DFT results

HgIn2Cl2 (space group P21/m); r2SCAN+rVV10; calculated fundamental gap including spin–orbit effects 0.00 eV